Simulation summary

crystal  symmetry  functional  compressive thermal stress along a per unit temperature rise in a fixed cell at 300 K [MPa/K]  thermal pressure slope ∂P_th/∂T along b at 300 K [MPa/K]  temperature derivative of thermal pressure in the c direction at 300 K [MPa/K]
AgBaBi  P63/mmc  r2SCAN+rVV10  2.1  2.1  1.3
BaO2Sr  R-3m  r²SCAN  3.4  3.4  3.4
MnO7Si2Sr2 melilite  -  r2SCAN+U  2.5  2.5  2.6
FeSi2  P4/mmm  r²SCAN  7.7  7.7  4.9
B4Y  P4/mbm  r²SCAN  2.8  2.8  3.1
Bi2MgO6  P42/mnm  r²SCAN  2.2  2.2  3.0
Bi6O12W  R-3  r2SCAN+rVV10  1.7  1.7  3.2